{"formula": "PdSe₂Tl₂", "sg": "Pbam", "xc": "r2SCAN + SOC", "remark": "The undoped crystal's own electrons and holes change the coefficient by 10 μV/K or more up to 10²⁰ per cm³ at 300 K, up to 10²⁰ at 600 K and up to 10²¹ at 900 K, and the second set's often at heavier doping and lower temperature too. Those values, of which some even have their sign reversed, hang on the overlap, and on giving electrons and holes the same relaxation time. r2SCAN can close a real gap. HSE06 gives these bands a gap of 0.11 eV", "intrinsic Seebeck coefficient at 300 K [uV/K]": -46, "intrinsic Seebeck coefficient at 600 K [uV/K]": -61, "intrinsic Seebeck coefficient at 900 K [uV/K]": -50}
{"formula": "AgCoS₂", "sg": "R-3m", "xc": "HSE06 + SOC", "intrinsic Seebeck coefficient along the a axis at 600 K [uV/K]": -287, "intrinsic Seebeck coefficient along the a axis at 900 K [uV/K]": -203, "c-axis Seebeck coefficient αc (undoped, T = 600 K) [uV/K]": -648, "c-axis Seebeck coefficient αc (undoped, T = 900 K) [uV/K]": -524}
{"formula": "AgCuIn2Te4", "sg": "I-42m", "xc": "r2SCAN + SOC", "remark": "The undoped crystal's own electrons and holes change the coefficient by 10 μV/K or more up to 10¹⁸ per cm³ at 300 K, up to 10¹⁹ at 600 K and up to 10²⁰ at 900 K, and the second set's often at heavier doping and lower temperature too. Those values, of which some even have their sign reversed, hang on the gap, and on giving electrons and holes the same relaxation time. r2SCAN usually makes a gap too narrow. HSE06 gives these bands a gap of 0.52 eV", "intrinsic Seebeck coefficient along the a axis at 300 K [uV/K]": -148, "intrinsic Seebeck coefficient along the a axis at 600 K [uV/K]": -135, "intrinsic Seebeck coefficient along the a axis at 900 K [uV/K]": -122, "c-axis Seebeck coefficient αc (undoped, T = 300 K) [uV/K]": -143, "c-axis Seebeck coefficient αc (undoped, T = 600 K) [uV/K]": -118, "c-axis Seebeck coefficient αc (undoped, T = 900 K) [uV/K]": -103}
{"formula": "CrN₂", "sg": "P-6m2", "xc": "r2SCAN + SOC", "remark": "The undoped crystal's own electrons and holes change the coefficient by 10 μV/K or more up to 10¹⁸ per cm³ at 600 K and up to 10¹⁹ at 900 K, and the second set's often at heavier doping and lower temperature too. Those values hang on the gap, and on giving electrons and holes the same relaxation time. r2SCAN usually makes a gap too narrow. HSE06 gives these bands a gap of 0.47 eV", "intrinsic Seebeck coefficient along the a axis at 300 K [uV/K]": 112, "intrinsic Seebeck coefficient along the a axis at 600 K [uV/K]": 63, "intrinsic Seebeck coefficient along the a axis at 900 K [uV/K]": 64, "c-axis Seebeck coefficient αc (undoped, T = 300 K) [uV/K]": 581, "c-axis Seebeck coefficient αc (undoped, T = 600 K) [uV/K]": 358, "c-axis Seebeck coefficient αc (undoped, T = 900 K) [uV/K]": 258}
{"formula": "AsOSbSr₄", "sg": "I4mm", "xc": "HSE06 + SOC", "intrinsic Seebeck coefficient along the a axis at 900 K [uV/K]": -265, "c-axis Seebeck coefficient αc (undoped, T = 900 K) [uV/K]": -726}
{"formula": "RbBa4Sb3O", "sg": "I4/mcm", "xc": "HSE06 + SOC", "intrinsic Seebeck coefficient along the a axis at 900 K [uV/K]": -412, "c-axis Seebeck coefficient αc (undoped, T = 900 K) [uV/K]": -311}
{"formula": "NaCl-type NTb", "xc": "r2SCAN + SOC", "remark": "The undoped crystal's own electrons and holes change the coefficient by 10 μV/K or more up to 10¹⁹ per cm³ at 600 K and up to 10²⁰ at 900 K, and the second set's often at heavier doping and lower temperature too. Those values, of which some even have their sign reversed, hang on the gap, and on giving electrons and holes the same relaxation time. r2SCAN usually makes a gap too narrow. In the DFT code and without spin-orbit coupling, HSE06 gives these bands a gap of 0.79 eV", "intrinsic Seebeck coefficient at 300 K [uV/K]": -314, "intrinsic Seebeck coefficient at 600 K [uV/K]": -180, "intrinsic Seebeck coefficient at 900 K [uV/K]": -118}
{"formula": "Sn2Te5", "sg": "C2/m", "xc": "r2SCAN + SOC", "remark": "The undoped crystal's own electrons and holes change the coefficient by 10 μV/K or more up to 10¹⁸ per cm³ at 300 K, up to 10¹⁹ at 600 K and up to 10¹⁹ at 900 K, and the second set's often at heavier doping and lower temperature too. Those values hang on the gap, and on giving electrons and holes the same relaxation time. r2SCAN usually makes a gap too narrow. HSE06 gives these bands a gap of 0.32 eV", "intrinsic Seebeck coefficient at 300 K [uV/K]": 80, "intrinsic Seebeck coefficient at 600 K [uV/K]": 64, "intrinsic Seebeck coefficient at 900 K [uV/K]": 54}
{"formula": "Bi₂OSr₄", "sg": "I4mm", "xc": "HSE06 + SOC", "intrinsic Seebeck coefficient along the a axis at 600 K [uV/K]": -54, "intrinsic Seebeck coefficient along the a axis at 900 K [uV/K]": -40, "c-axis Seebeck coefficient αc (undoped, T = 600 K) [uV/K]": -45, "c-axis Seebeck coefficient αc (undoped, T = 900 K) [uV/K]": 17}
{"formula": "O₂PbPd", "sg": "Imma", "xc": "HSE06 + SOC", "intrinsic Seebeck coefficient along the a axis at 600 K [uV/K]": 246, "intrinsic Seebeck coefficient along the a axis at 900 K [uV/K]": 140, "Seebeck tensor component Sbb at 600 K without doping [uV/K]": 252, "Seebeck tensor component Sbb at 900 K without doping [uV/K]": 148, "c-axis Seebeck coefficient αc (undoped, T = 600 K) [uV/K]": 149, "c-axis Seebeck coefficient αc (undoped, T = 900 K) [uV/K]": 87}
{"formula": "AgGe2As3", "sg": "Cc", "xc": "r2SCAN + SOC", "remark": "The undoped crystal's own electrons and holes change the coefficient by 10 μV/K or more up to 10²⁰ per cm³ at 300 K, up to 10²⁰ at 600 K and up to 10²¹ at 900 K, and the second set's often at heavier doping and lower temperature too. Those values, of which some even have their sign reversed, hang on the overlap, and on giving electrons and holes the same relaxation time. r2SCAN can close a real gap. HSE06 gives these bands no gap", "zero-doping Seebeck coefficient at 300 K in the third most conductive principal direction [uV/K]": 2, "zero-doping Seebeck coefficient at 600 K in the third most conductive principal direction [uV/K]": -9, "zero-doping Seebeck coefficient at 900 K in the third most conductive principal direction [uV/K]": -22}
{"formula": "N₂Sr₂Zn", "sg": "I4/mmm", "xc": "HSE06 + SOC", "intrinsic Seebeck coefficient along the a axis at 900 K [uV/K]": 206, "c-axis Seebeck coefficient αc (undoped, T = 900 K) [uV/K]": -1104}
{"formula": "Ca₄SSb₂", "sg": "I-42d", "xc": "HSE06 + SOC", "intrinsic Seebeck coefficient along the a axis at 900 K [uV/K]": 773, "c-axis Seebeck coefficient αc (undoped, T = 900 K) [uV/K]": -139}
{"formula": "HgSe₄SnTl₂", "sg": "I-42m", "xc": "HSE06 + SOC", "intrinsic Seebeck coefficient along the a axis at 600 K [uV/K]": 162, "intrinsic Seebeck coefficient along the a axis at 900 K [uV/K]": 66, "c-axis Seebeck coefficient αc (undoped, T = 600 K) [uV/K]": -450, "c-axis Seebeck coefficient αc (undoped, T = 900 K) [uV/K]": -390}
{"formula": "PbS", "sg": "Pnma", "xc": "HSE06 + SOC", "intrinsic Seebeck coefficient at 900 K [uV/K]": -101}
{"formula": "CaGeSe₂", "sg": "Pm", "xc": "r2SCAN + SOC", "remark": "The undoped crystal's own electrons and holes change the coefficient by 10 μV/K or more up to 10¹⁸ per cm³ at 900 K, and the second set's often at heavier doping and lower temperature too. Those values hang on the gap, and on giving electrons and holes the same relaxation time. r2SCAN usually makes a gap too narrow. HSE06 gives these bands a gap of 1.05 eV", "intrinsic Seebeck coefficient at 600 K [uV/K]": -79, "intrinsic Seebeck coefficient at 900 K [uV/K]": -63}